O7VY3 (space group C222_1, No. 20) by r2SCAN → Kurtz–Perry effective second-harmonic generation coefficient d_KP 0.78 pm/V, max. d_SHG (all polarizations parallel) 1.07 pm/V, Miller's delta 0.010 pm/V